Task: estimate the HSE06 result for Co₃YB₂ (P6/mmm) (at 10 gigapascals) (remark: without LO-TO splitting).
Answer: highest-frequency Γ mode without LO–TO splitting 638 1/cm

Task: estimate the r²SCAN+rVV10 result for cubic BaO(100) covered by cubic CoSi₂(111).
Answer: shortest interatomic distance across the interface 1.64 angstrom and interface dipole (ID) 2.76 eV

Task: estimate the vdW-DF2 result for Co₃Mn (P4/mmm).
Answer: V/N 12.1 Å3/atom

Task: estimate the r²SCAN+rVV10 result for CsBeSbSe3 (Cmc21).
Answer: V/N 28.6 Å3/atom

Task: estimate the r²SCAN result for a chemically disordered alloy of TiₓHf₁₋ₓCuSn (x = 0.75) (P6₃mc).
Answer: V/N 17.3 Å3/atom

Q: What does r²SCAN give for MnSb (Pmma)?
A: The shear modulus of elasticity is 27.1 GPa, the E-modulus is 67.5 GPa, the transverse contraction ratio is 0.24, the calculated density is 6.65 g/cc, the incompressibility K is 43.2 GPa and the universal anisotropy is 0.55.
Measurements on MnSb (P63/mmc) find a density of 6.9 g/cm³.

Q: What does r²SCAN give for NiCo₂Ge₂ (Pmma)?
A: The Vzz(Ni) is 2.09 ×10²¹ V/m², the nickel electric field gradient (EFG) asymmetry parameter is 0.61, the absolute value of the nuclear quadrupole coupling constant of nickel is 8.18 MHz and the maximum nickel nuclear quadrupole resonance (NQR) frequency is 4.34 MHz.

Task: estimate the r²SCAN result for Sc₂TeSe₂ (Immm).
Answer: electron-phonon contribution to the band gap temperature coefficient at 300 K (fixed lattice) -0.12 meV/K, constant-volume zero-point band-gap renormalisation -54 meV and phonon-induced band gap shift at 300 K (fixed lattice, including zero-point motion) -74 meV

Q: What does r²SCAN+U give for a V₂Ba₃O₇(001) slab (I4/mmm) (remark: with the H2O split)?
A: The adsorption energy E_ads of H₂O on a surface metal or metalloid cation is -1.13 eV and the E_ads(CO) − E_ads(H₂O) on a metal or metalloid ion is 0.94 eV.

Q: What does LDA give for SnAg₂BeS₄ (I4̄2m)?
A: The calculated min. direct gap is 0.260 eV.

Q: What does r²SCAN+rVV10 give for face-centered cubic Th(100) covered by face-centered cubic Pb(100), fit 2?
A: The work of separation per unit area is 2.01 J/m², the shortest interatomic distance across the interface is 3.50 angstrom and the junction contact potential is 0.335 eV.

Q: What does r²SCAN give for BiLaGeO₅ (Pbca)?
A: The absolute value of the nuclear quadrupole coupling constant of bismuth is 548 MHz, the maximum bismuth nuclear quadrupole resonance (NQR) frequency is 91.1 MHz, the Vzz(Ge) is 3.16 ×10²¹ V/m², the germanium electric field gradient (EFG) asymmetry parameter is 0.99, the absolute value of the nuclear quadrupole coupling constant of germanium is 15.0 MHz and the maximum germanium nuclear quadrupole resonance (NQR) frequency is 2.28 MHz.